Computed values

Task: estimate the r2SCAN+rVV10 result for glassy Al-Zn-In-O (cation ratio Al:Zn:In = 39:35:26) (remark: a learned potential made the glass).
Answer: constant-volume specific heat (harmonic approximation, 100 K) 0.206 J/(g K), constant-volume specific heat (harmonic approximation, 150 K) 0.310 J/(g K), constant-volume specific heat (harmonic approximation, 200 K) 0.393 J/(g K), constant-volume specific heat (harmonic approximation, 250 K) 0.457 J/(g K), constant-volume specific heat (harmonic approximation, 300 K) 0.505 J/(g K) and constant-volume specific heat (harmonic approximation, 400 K) 0.568 J/(g K)

Q: What does r2SCAN give for glassy titanium-silicon-nitrogen (55 at.% Ti, 20 at.% Si and 25 at.% N) (remark: a learned potential made the glass)?
A: The constant-volume specific heat (harmonic approximation, 500 K) is 0.648 J/(g K) and the constant-volume specific heat (harmonic approximation, 600 K) is 0.664 J/(g K).

Q: What does r2SCAN+rVV10 give for amorphous Nb58Zr18Te24 oxide (remark: a learned potential made the glass)?
A: The constant-volume specific heat (harmonic approximation, 100 K) is 0.193 J/(g K), the constant-volume specific heat (harmonic approximation, 150 K) is 0.286 J/(g K), the constant-volume specific heat (harmonic approximation, 200 K) is 0.357 J/(g K), the constant-volume specific heat (harmonic approximation, 250 K) is 0.410 J/(g K), the constant-volume specific heat (harmonic approximation, 300 K) is 0.449 J/(g K) and the constant-volume specific heat (harmonic approximation, 400 K) is 0.500 J/(g K).

Task: estimate the r2SCAN+rVV10 result for glassy silicon-arsenic-tellurium-sulfur (15 at.% Si, 5 at.% As, 50 at.% Te and 30 at.% S) (remark: a learned potential made the glass; the alloy has partly unmixed).
Answer: constant-volume specific heat (harmonic approximation, 500 K) 0.294 J/(g K) and constant-volume specific heat (harmonic approximation, 600 K) 0.298 J/(g K)

Q: What does r2SCAN+rVV10 give for amorphous Al57Sr43 oxide (remark: a learned potential made the glass)?
A: The constant-volume specific heat (harmonic approximation, 500 K) is 0.674 J/(g K) and the constant-volume specific heat (harmonic approximation, 600 K) is 0.701 J/(g K).

Q: What does r2SCAN+rVV10 give for glassy SiBC3.556 (density 2.051 g/cm³) (remark: a learned potential made the glass)?
A: The constant-volume specific heat (harmonic approximation, 100 K) is 0.197 J/(g K), the constant-volume specific heat (harmonic approximation, 150 K) is 0.373 J/(g K), the constant-volume specific heat (harmonic approximation, 200 K) is 0.546 J/(g K), the constant-volume specific heat (harmonic approximation, 250 K) is 0.702 J/(g K), the constant-volume specific heat (harmonic approximation, 300 K) is 0.839 J/(g K) and the constant-volume specific heat (harmonic approximation, 400 K) is 1.06 J/(g K).

Task: estimate the r2SCAN result for amorphous Fe79B14Si7 (remark: a learned potential made the glass).
Answer: constant-volume specific heat (harmonic approximation, 100 K) 0.236 J/(g K), constant-volume specific heat (harmonic approximation, 150 K) 0.336 J/(g K), constant-volume specific heat (harmonic approximation, 200 K) 0.395 J/(g K), constant-volume specific heat (harmonic approximation, 250 K) 0.431 J/(g K), constant-volume specific heat (harmonic approximation, 300 K) 0.455 J/(g K) and constant-volume specific heat (harmonic approximation, 400 K) 0.482 J/(g K)

Task: estimate the r2SCAN+rVV10 result for amorphous Hf52Sc48 oxynitride with 50% N (remark: a learned potential made the glass).
Answer: constant-volume specific heat (harmonic approximation, 500 K) 0.396 J/(g K) and constant-volume specific heat (harmonic approximation, 600 K) 0.409 J/(g K)